Calculated properties

| formula | space group | functional | result |
|---|---|---|---|
| CoAl2Si2 | C2/m | r²SCAN | unit cell volume (20 atoms) 278.8 Å³ |
| FeCoBa4N4 | Pnma | r²SCAN | unit cell volume (80 atoms) 1764 Å³ |